| Formula | Functional | Remark | φ_Bp [eV] |
|---|---|---|---|
| Tl3Fe deposited on a-Al2O3 | r2SCAN with HSE06 band edges | a learned potential made the glass; doubtful | 4.54 |